crystal, symmetry, system, method, remark, result
monoclinic C26H39Cl2N2O4Sc, C2, -, r2SCAN+rVV10, -, mh* (∥ b) 17 m_e; hole effective mass along the a axis 28 m_e
orthorhombic Mg2CdZn2S5, Cmc21, -, r2SCAN, -, bulk elastic modulus 66 GPa
orthorhombic RbGeBr3, Pna21, -, r2SCAN+rVV10, -, G 6.5 GPa; Young's modulus 16.8 GPa; Poisson coefficient 0.29; mass density 3.90 g/cm^3; bulk modulus of elasticity 13.5 GPa; AU 1.3
monoclinic HfZrTiRuN4, Pm, "m/n superlattice, m = 2, n = 2", PBEsol, -, formation energy per atom -1.37 eV per atom
rhombohedral CsCu2BiCl6, R-3, "ε_[0001] = -2%, uniaxial", r2SCAN, -, "lowest optical phonon frequency at Γ (imaginary shown as negative) 23.79 1/cm; average high-frequency dielectric constant 3.322; n_avg (long-wavelength limit, mean over directions) 1.823; refractive index difference ne − no -0.314"
orthorhombic ZnInAlO4, Cmcm, -, r2SCAN, -, bulk elastic modulus 176 GPa
P2/c YTaO4(11-1) on P63mc CdS(11-20), -, -, r2SCAN+rVV10, -, work of interfacial separation 0.70 J/m^2; shortest nearest-neighbor distance across the interface 2.24 angstrom; interface dipole potential -0.14 eV
tetragonal SrLa2SnN, P4/mmm, -, r2SCAN+rVV10, -, N_4d(EF) of Sr in states/(eV·Sr atom) 0.30; N_5d(EF) of La in states/(eV·La atom) 0.76; N_4f(EF) of La in states/(eV·La atom) 0.079; N_5s(EF) of Sn in states/(eV·Sn atom) 0.006; N_5p(EF) of Sn in states/(eV·Sn atom) 0.12; N_2p(EF) of N in states/(eV·N atom) 0.032
rhombohedral Bi2SnTe4, R-3m, -, r2SCAN+rVV10 and r2SCAN, -, electron Fröhlich coupling constant 0.307; electron polaron binding energy Ep 4.5 meV; polaronic electron mass 0.16 m_e; average energy of the polar longitudinal-optic modes 15 meV
tetragonal YMg2In, P4/mmm, -, r2SCAN, -, DOS at EF 0.50 per eV per atom
rhombohedral NaAsF6, R-3, -, r2SCAN, without LO-TO splitting, ω_max(Γ) 685 1/cm
orthorhombic YMnIr, Imma, -, r2SCAN, "metallic, and in good metals electrons carry most of the heat", "ratio of bulk to shear moduli (K/G) 2.23; compressional wave velocity 4.44 km/s; S-wave velocity VS 2.35 km/s; mean sound velocity vm 2.63 km/s; θD 298 K; κph,min 0.74 W/m-K"
tetragonal BaAu6Ge2, P4/mmm, -, r2SCAN, -, interband ε2 at 3 eV 11; interband ε2 at 5 eV 5.1
trigonal PbInIO6, P312, -, HSE06, -, calculated Eg^dir 3.42 eV; calculated energy gap including spin-orbit interaction 2.93 eV; calculated lowest direct bandgap including spin-orbit interaction 3.10 eV
orthorhombic Hf2PdPt5, Pbam, -, r2SCAN, -, average partial charge on hafnium by Bader partitioning 1.99 e; average partial charge on palladium by Bader partitioning -0.36 e; average partial charge on platinum by Bader partitioning -0.72 e
Ba2HgAsSb, P21/m, "(010) surface, 7.1 Å film", PBEsol, -, E_vac − E_VBM 3.41 eV
orthorhombic CuAu6In, Amm2, -, r2SCAN, -, real part of the dielectric function at 633 nm -11; imaginary part of the dielectric function at 633 nm 7.5
FeSi-type RhSn, -, T/K = 300, r2SCAN, -, Λ_median of heat-carrying phonons 11 nm; median group velocity vg of the heat carriers 2.1 km/s; κ-weighted median phonon relaxation time 5.4 ps
TiNiCo2, P4/mmm, at 2.5 GPa, PBEsol, -, orbital moment of the most magnetic element 0.046 μ_B
tetragonal ErRu2Si2, I4/mmm, -, r2SCAN, -, intraband plasma frequency 4.77 eV; rms electron group velocity at EF 5.89 ×10⁵ m/s; resistivity–mean free path product (ρλ) 13.2 ×10⁻¹⁶ Ω m²; minimum plasma frequency 4.32 eV; maximum plasma energy ħω_p 5.56 eV; figure of merit ρλ along the optimal transport axis 9.84 ×10⁻¹⁶ Ω m²
monoclinic KCrAs2OSe6, C2, -, r2SCAN+rVV10, -, net magnetization 0.00 μB per atom
In7GaP8, F-43m, -, r2SCAN, -, temperature coefficient of the band gap at 300 K -0.31 meV/K; zero-point renormalization of the band gap -68 meV; ΔEg at 300 K relative to the static-lattice gap -127 meV; band gap shift ΔEg at 300 K relative to 0 K -59 meV; mean ε∞ 9.70
tetragonal Ti4NiCu, P4/mmm, -, PET-OMat-S (machine-learned potential), -, lowest optical phonon frequency at Γ (imaginary shown as negative) 111.2 1/cm
Ga2Te5, C2/m, -, rVV10, without LO-TO splitting, ω_max(Γ) 226 1/cm